With r²SCAN, we obtain for ordered Ba0.5Sr0.5PdTl2 (Amm2) a states at the Fermi level of 0.48 per eV per atom.
With r²SCAN, we obtain for LaPt2SnSb (lanthanum platinum tin antimonide) (P4/nmm) a states at the Fermi level of 0.37 per eV per atom.
With r²SCAN+rVV10, we obtain for La4GeSbN (Cmcm) a states at the Fermi level of 0.54 per eV per atom.
With r²SCAN, we obtain for PdAuZn2 (Pmma) a states at the Fermi level of 0.25 per eV per atom.
With r²SCAN, we obtain for La5Co2Cu5 (C2/m) a states at the Fermi level of 0.83 per eV per atom.
Calculations on Na3GaNp3S8 (sodium gallium neptunium sulfide) (R-3m) with r²SCAN yield a states at the Fermi level of 0.16 per eV per atom.
Calculations on SrAg2Al10 intermetallic (Fmmm) with r²SCAN yield a states at the Fermi level of 0.34 per eV per atom.
Calculations on BiIn4SnSe8 (bismuth indium tin selenide) (R3m) with r²SCAN+rVV10 yield a states at the Fermi level of 0.18 per eV per atom.
With r²SCAN, we obtain for La8In3 intermetallic (C2/m) a states at the Fermi level of 1.00 per eV per atom.
With r²SCAN, we obtain for Pd9Pt2Zn (P4/mmm) a states at the Fermi level of 1.24 per eV per atom.
With r²SCAN+rVV10, we obtain for YTe3 (yttrium telluride) (Cmcm) a states at the Fermi level of 0.20 per eV per atom.
With r²SCAN+U, we obtain for Cr2O2(PO4)(P2O7) (P21/c) a states at the Fermi level of 0.14 per eV per atom.
Calculations on MnRh2Cu intermetallic (P4/mmm) with r²SCAN yield a states at the Fermi level of 1.06 per eV per atom.
Calculations on U2RhSi3 (uranium rhodium silicide) (P6/mmm) with r²SCAN yield a states at the Fermi level of 0.91 per eV per atom.
With r²SCAN, we obtain for Sc2ZnGa2 (C2/m) a states at the Fermi level of 0.43 per eV per atom.
Calculations on Y2IrGa intermetallic (P21/m) with r²SCAN yield a states at the Fermi level of 0.82 per eV per atom.